First-principles data

| compound | symmetry | method | exothermicity of the reaction with Mg(s) [eV per Mg atom] | first-step mass gain due to Mg uptake [%] |
|---|---|---|---|---|
| ZrGeSb | #129 | r2SCAN+rVV10 | 0.66 | 12.8 |